GdCuS2 (space group P21/c) by DFT (r2SCAN) => maximum spin moment within an atomic sphere 6.97 Bohr magnetons, average spin splitting in the highest 1 eV of occupied states 0.009 eV, average spin splitting within 1 eV above the conduction band minimum 0.011 eV